formula; space group; method; absorption cross section per unit volume of a small sphere in water from 400 to 700 nm [μm²/μm³]; absorption cross section per unit volume of a small sphere in water from 700 to 1350 nm [μm²/μm³]
HfTiZn2; Fm-3m, no. 225; r2SCAN meta-GGA; 14; 4.4
CaCuZn4; Pmma, no. 51; r2SCAN meta-GGA; 16; 3.2
CaCu2ZnSi; Imm2, no. 44; r2SCAN meta-GGA; 18; 5.6
Y3RuGe3; C2/m, no. 12; r2SCAN meta-GGA; 13; 7.2
Sc3AsTe3; P63/m, no. 176; r²SCAN+rVV10; 12; 3.1
LaGeF; Cmcm, no. 63; r2SCAN meta-GGA; 12; 3.4
PdCuAg4; C2/m, no. 12; r2SCAN meta-GGA; 30; 3.4
Mg3Rh2Ag; P4/mmm, no. 123; r2SCAN meta-GGA; 24; 4.2